Ni$_{4}$AlGe$_{3}$ (R3, rhombohedral), start: r²SCAN | G0W0@r2SCAN | lifetime of electrons at 2 eV by G0W0 8.2 fs | inelastic mean free path of electrons at 2 eV by G0W0 5.5 nm | lifetime of holes at 2 eV by G0W0 8.4 fs | inelastic mean free path of holes at 2 eV by G0W0 0.71 nm | inelastic mean free path of electrons at 5 eV by G0W0 2.2 nm